Calculations on a Sb2Te2Se/SnS heterobilayer with r2SCAN+rVV10 with HSE06 band edges yield a ΔEc (Sb2Te2Se relative to SnS) of -1.38 eV.